crystal, symmetry, theory, result
CaCdClIO₂Pb, "Cm, monoclinic", PBEsol, unit cell volume (14 atoms) 315.4 Å³; volume per atom 22.53 Å³
Zr4NiP, P4/mcc, SevenNet-l3i5 (machine-learned potential), unit cell volume (12 atoms) 224.3 Å³; volume per atom 18.69 Å³
Al₄La₃S₁₂Y, "Pm, monoclinic", PBEsol, volume of the conventional unit cell (20 atoms) 395.1 Å³
spinel CdS₄Y₂, -, r2SCAN+rVV10, unit cell volume (56 atoms) 1407 Å³
zinc-blende BP, F-43m, PET-OMat-S (machine-learned potential), conventional cell volume 93.93 Å³; number of atoms in the cell 8
Cl₅CsPb₂, "I4/mcm, tetragonal", LDA, volume of the unit cell 881.1 Å³; number of formula units Z 4; volume per atom 27.53 Å³
AsIn₅P₄, "I4̄, tetragonal", GFN1-xTB (tight binding), cell volume V 537.1 Å³; number of formula units Z 2
ordered Ge₀.₂₅Si₀.₇₅O₂, "Cmmm, orthorhombic", r2SCAN+D3(BJ)-ATM, unit cell volume (24 atoms) 194.7 Å³; volume per atom 8.114 Å³